{"formula": "ZnMg5O6", "sg": "C2/m", "case": "point defect Li_Zn", "xc": "r2SCAN with HSE06 band edges", "remark": "further charges may be stable", "transition level above valence band (0/-1) [eV]": 0.75, "transition level below conduction band (0/-1) [eV]": 4.75}
{"formula": "Cd2Hg2BeS5", "sg": "Imm2", "xc": "PBEsol", "lowest optical phonon at the zone centre (negative if imaginary) [cm⁻¹]": 17.54}
{"formula": "Sc2YN3", "sg": "P-3m1", "case": "point defect N_i", "xc": "r2SCAN with HSE06 band edges", "remark": "further charges may be stable", "zero phonon line (electron capture at charge +2) [eV]": 0.54, "relaxation energy (electron capture at charge +2) [eV]": 0.48, "mean phonon energy (electron capture at charge +2) [meV]": 108, "lower bound on the Huang Rhys factor (electron capture at charge +2)": 4.4, "classical barrier to nonradiative capture (electron capture at charge +2) [eV]": 0.00}
{"formula": "Rb2Cu(O2)Cl4", "sg": "I4/mmm", "xc": "r2SCAN+rVV10", "electron density of states mass [m_e]": 4.3, "effective density of conduction states at 300 K [per cm³]": 2.2e+20, "distance to the next conduction band of its spin [eV]": 0.52, "hole mass [m_e]": 8.4}